Compound & Space group & Method & Result \\
\hline
iridium platinum oxide (IrPtO₄) & Cmmm & vdW-DF & unit cell volume 137.6 Å³; number of atoms in the cell 12 \\
cobalt silver germanide (CoAgGe₂) & Pmc2₁ & PET-OMat-S (machine-learned potential) & unit cell volume 128.0 Å³; number of formula units Z 2 \\
yttrium copper telluride (YCuTe₂) & P3m1 & r²SCAN+rVV10 & cell volume V (4 atoms) 111.2 Å³ \\
Ba₃MgAl₈ intermetallic & Pmm2 & DFT (r2SCAN) & cell volume (Z = 1) 310.4 Å³ \\
1T-vanadium(IV) selenide & - & r²SCAN+rVV10 & cell volume (Z = 1) 61.77 Å³; volume per atom 20.59 Å³ \\
TiO₂ (titania) & Pmmn & DFT (r2SCAN) & cell volume V 68.64 Å³; number of formula units Z 2 \\
TaNbCN & Pmn2₁ & DFT (LDA) & volume of the unit cell 86.26 Å³; number of formula units Z 2; volume per atom 10.78 Å³ \\
lithium copper titanium selenide (LiCu₃TiSe₄) & P-43m & DFT (r2SCAN) & volume of the unit cell (Z = 1) 185.9 Å³ \\
cubic antiperovskite Ca₃SnO & - & r²SCAN+rVV10 & cell volume 111.5 Å³; number of formula units Z 1 \\
BaIn₅ intermetallic & P6/mmm & DFT (LDA) & conventional cell volume 162.3 Å³; number of atoms in the cell 6 \\
SrHgIn & P63/mmc & DFT (r2SCAN) & conventional cell volume 174.5 Å³; number of atoms in the cell 6 \\
GaSe & P63/mmc & PET-MAD-S 1.6 (machine-learned potential) & unit cell volume (Z = 2) 82.65 Å³ \\
Zr2Ag2GaAl & P-6m2 & DFT (r2SCAN) & unit cell volume (6 atoms) 110.8 Å³; volume per atom 18.46 Å³ \\
La2Ni2O7 & Fd-3m & DFT (r2SCAN) & cell volume 1065 Å³; number of atoms in the cell 88 \\
rock-salt strontium monoselenide & Fm-3m & CHGNet 0.3.0+D3(BJ) (machine-learned potential) & volume of the conventional unit cell (8 atoms) 241.1 Å³ \\
lithium cobalt indium oxide (Li₂CoInO₄) & P4₁22 & r²SCAN+U & cell volume 302.7 Å³; number of atoms in the cell 32 \\
HfTi2MoO8 & Imm2 & MACE-MPA-0 (machine-learned potential) & volume of the unit cell (Z = 2) 279.4 Å³ \\
copper indium gallium oxide (CuIn₂Ga₂O₇) & P6₃/mmc & DFT (r2SCAN) & volume of the unit cell 281.5 Å³; number of formula units Z 2 \\
Zr₃Sc intermetallic & Pm-3m & DFT (r2SCAN) & unit cell volume (Z = 1) 93.70 Å³ \\
SnGe₂Se₃ & P-3m1 & AM05 & unit cell volume (Z = 1) 138.8 Å³ \\
NiIr₁₁PtCdSn₁₂Bi₂ & P3m1 & DFT (r2SCAN) & cell volume V 568.7 Å³; number of formula units Z 1 \\
Bi₂O₂Se (bismuth oxyselenide) & C2/c & DFT (LDA) & cell volume V (Z = 4) 383.0 Å³; volume per atom 19.15 Å³ \\
zirconium molybdenum niobium nitride (ZrMoNbN₃) & P3m1 & HSE12s & unit-cell volume 63.71 Å³; number of atoms in the cell 6 \\
HfNbSi₂C₄ & P3m1 & r²SCAN+rVV10 & unit cell volume 100.9 Å³; number of formula units Z 1; volume per atom 12.62 Å³ \\
TaTiCo6 & I4mm & DFT-PBEsol & unit cell volume 182.2 Å³; number of atoms in the cell 16 \\
stannite Cu₂HgSiTe₄ & I-42m & PET-MAD-S 1.6 (machine-learned potential) & unit cell volume (16 atoms) 449.7 Å³ \\
Cd₃SeTe₂ & P3m1 & DFT-PBE & cell volume (Z = 1) 204.2 Å³ \\
lead niobium sulfide (PbNbS₃) & Pm-3m & rMS-RPBEl & unit cell volume 113.5 Å³; number of atoms in the cell 5; volume per atom 22.70 Å³ \\
TlIn intermetallic & R-3m & DFT-PBE & volume of the unit cell (hexagonal axes, 6 atoms) 173.2 Å³ \\
sodium silver indium chloride (NaAg₂InCl₆) & R3 & hybrid DFT (HSE06) & cell volume (hexagonal axes, Z = 3) 748.2 Å³; volume per atom 24.94 Å³ \\
LiNbCoAl & F-43m & revPBE0 & unit cell volume (Z = 4) 206.2 Å³; volume per atom 12.89 Å³ \\
lithium scandium oxide (Li₃ScO₃) & P1 & r²SCAN+rVV10 & unit cell volume (Z = 2) 129.8 Å³; volume per atom 9.270 Å³ \\